First-principles data

With r2SCAN+rVV10, we obtain for Hf3S5Se [R3] a density of 6.264 g/cm³, a mean distance to the nearest neighbour of 2.549 Å, a lattice constant a of 6.311 Å, a lattice constant c of 17.86 Å and a mean distance from the Hf site to its 6 nearest neighbours of 2.559 Å.
Calculations on ordered CuIn0.5Ga0.5 [P4/mmm] with r2SCAN+SOC (remark: doubtful) yield a mean Fermi velocity of 8.726 10⁵ m/s.
With PBEsol, we obtain for L12 PtPd3 [Pm-3m] (-3% biaxial strain in the (001) plane, other dimensions held) a density of states within about 0.2 eV of the Fermi level of 1.700 states/eV per atom, an energy relative to the unstrained cell of 43.36 meV/atom and a mean in-plane stress, positive in tension of -17.48 GPa.
With r2SCAN+rVV10 with HSE06 band edges, we obtain for monolayer ZrS2 stacked on monolayer W0.5Mo0.5S2 (remark: this method failed a lab check: barrier for holes) a hole barrier from the lower sheet into the upper of 0.870 eV.
With r2SCAN, we obtain for TiFeIr6 [P4/mmm] a largest spin moment within a sphere of 3.27 μB.
Calculations on a (010)-oriented Mg2ZrO4 surface [C2/m] (thickness t = 8.3 Å) with r2SCAN yield a surface energy of 1.6 J/m².
Calculations on C10H18Cl4CuN4 [P-1] with r2SCAN+rVV10 yield a distance to the next valence band of its spin of 0.00 eV and a distance to the valence top of the other spin of 0.04 eV.
With r2SCAN, we obtain for MnRh2Zn [Fm-3m] a wavelength (dip in reflectance) of 400 nm and a reflectance (dip in reflectance) of 50 %.
Calculations on V6SnAs [Pm-3] with r2SCAN yield a states at the Fermi level per eV per atom of its element (V 3d) of 0.95, a states at the Fermi level per eV per atom of its element (Sn 5s) of 0.007, a states at the Fermi level per eV per atom of its element (Sn 5p) of 0.11, a states at the Fermi level per eV per atom of its element (As 4s) of 0.005 and a states at the Fermi level per eV per atom of its element (As 4p) of 0.044.
Calculations on Ca2Pd3Ga [R-3m] with r2SCAN (remark: without LO-TO splitting) yield a highest zone-center phonon of 236 cm⁻¹.
Calculations on a Hf contact on β-Ga2O3(100) with r2SCAN with HSE06 band edges (remark: this method failed its lab check) yield an electron barrier of 0.43 eV and a hole barrier of 3.75 eV.
With r2SCAN, we obtain for the (001) surface of Ni4Al5 [I4/mmm] (no spin) a work function of 3.9 eV.
With revTPSS, we obtain for D022 NbAl3 [I4/mmm] ((110) in-plane biaxial strain of -2%) a density of states within about 0.2 eV of the Fermi level of 0.155 states/eV per atom, a mean Fermi velocity of 2.899 10⁵ m/s, an energy relative to the unstrained cell of 14.66 meV/atom and a mean in-plane stress, positive in tension of -7.645 GPa.
Calculations on CrAl6 [Cmcm] with r2SCAN yield a magnetic moment of 0.0 μB per atom.
Calculations on the (100) surface of L12 TiPd3 [Pm-3m] (ending in half a plane of Pd over TiPd) with r2SCAN yield a tensile surface stress averaged over directions of 2.0 N/m.
With r2SCAN+rVV10, we obtain for PbNb2O6 [C2/c] a largest acousto-optic figure of merit for longitudinal sound of 8.56 10⁻¹⁵ s³/kg, a largest Brillouin figure n⁷p²/ρv of 384.4 10⁻⁹ m² s/kg, a change of the mean refractive index with pressure of 7.11 10⁻³ per GPa and a largest stress-optic coefficient of 11.1 per TPa.